Calculated properties

Q: What does HSE06 hybrid DFT give for HgCd₃Se₄ (R3m)?
A: The volume of the unit cell (hexagonal axes, 24 atoms) is 699.6 Å³.

Q: What does r2SCAN+rVV10 give for HfZr2N (Cmc21)?
A: The unit cell volume is 284.2 Å³ and the number of formula units Z is 4.

Task: estimate the r2SCAN meta-GGA result for YbIr4Ge2P10 (C2/m).
Answer: unit cell volume (34 atoms) 544.0 Å³

Q: What does DFT-LDA give for PbTi₂GeO₆ (P4mm)?
A: The unit cell volume (Z = 1) is 122.3 Å³.

Task: estimate the r2SCAN meta-GGA result for Ta6RhNi (Pm-3).
Answer: volume of the conventional unit cell (Z = 1) 132.8 Å³

Q: What does PET-OMAD-S (machine-learned potential) give for SnGe (P6₃mc)?
A: The unit-cell volume (4 atoms) is 114.0 Å³.

Task: estimate the DFT (PBE) result for In₂AlGa₅ (Fmmm).
Answer: unit cell volume 664.1 Å³ and number of formula units Z 4

Q: What does r2SCAN meta-GGA give for Mg₂NiPt (I4/mmm)?
A: The volume of the conventional unit cell is 116.9 Å³ and the number of atoms in the cell is 8.

Q: What does DFT-LDA give for MgTiRhAl (F4̄3m)?
A: The conventional cell volume is 233.3 Å³ and the number of formula units Z is 4.

Task: estimate the DFT (PBEsol) result for Al5AsSb4 (R3m).
Answer: unit cell volume (hexagonal axes) 840.6 Å³ and number of formula units Z 3

Q: What does DFT-LDA give for VTiCN (R3m)?
A: The conventional cell volume (hexagonal axes, 12 atoms) is 106.4 Å³.

Q: What does r2SCAN meta-GGA give for τ-manganese aluminum (P4/mmm)?
A: The unit cell volume is 27.92 Å³ and the number of formula units Z is 1.

Q: What does PBE+U give for Sr₄Fe₂O₇ (Cmce)?
A: The conventional cell volume (Z = 4) is 773.8 Å³.

Q: What does optB86b-vdW give for Pd₃S₄Br₂ (C2/m)?
A: The conventional cell volume is 381.6 Å³, the number of formula units Z is 2 and the volume per atom is 21.20 Å³.

Task: estimate the DFT (PBEsol) result for SnGaBr5 (Immm).
Answer: volume of the conventional unit cell (Z = 2) 457.5 Å³

Task: estimate the r2SCAN meta-GGA result for Ba₂OsInO₆ (Fm3̄m) (remark: not the ground state).
Answer: unit cell volume (40 atoms) 558.8 Å³ and volume per atom 13.97 Å³

Task: estimate the r2SCAN meta-GGA result for layered lithium cobalt oxide (R3̄m).
Answer: volume of the conventional unit cell (hexagonal axes, Z = 3) 95.28 Å³

Task: estimate the r2SCAN+rVV10 result for Ti₂Nb₄SnTe (Pmmm).
Answer: cell volume 144.6 Å³ and number of atoms in the cell 8

Q: What does r2SCAN+U give for Gd₂Ni₂O₅ (P1̄)?
A: The cell volume V (Z = 8) is 912.2 Å³.

Task: estimate the r2SCAN meta-GGA result for Pd₁₃Si₂ (P1̄).
Answer: volume of the unit cell 220.5 Å³ and number of formula units Z 1

Q: What does revPBE give for bcc cobalt?
A: The volume of the unit cell (2 atoms) is 22.77 Å³.

Task: estimate the PET-MAD-S 1.6+D3(BJ) (machine-learned potential) result for SrCaIn₂Al₂Te₄Se₄ (P2).
Answer: unit cell volume 426.9 Å³, number of formula units Z 1 and volume per atom 30.50 Å³

Task: estimate the PET-OMat-S (machine-learned potential) result for Ta3W2 (I4/mmm).
Answer: cell volume (Z = 2) 173.1 Å³

Q: What does rev-vdW-DF2 give for WMo3Se8 (Imm2)?
A: The cell volume V is 506.1 Å³, the number of formula units Z is 2 and the volume per atom is 21.09 Å³.